Calculated properties

compound & space group & method & result \\
\hline
Li$_4$CoGeO$_6$ & C2 & r2SCAN+U & mean-field transition temperature T$_{MF}$ 7.8 K; T$_{CW}$ 7.8 K; magnon band width 7.5 meV; spin-wave exchange stiffness D 5.9 meV Å²; exchange stiffness constant A$_{ex}$ 0.02 pJ/m \\
VP2O7 & P21 & r2SCAN+U & mean-field transition temperature T$_{MF}$ 4.2 K; T$_{CW}$ 4.2 K \\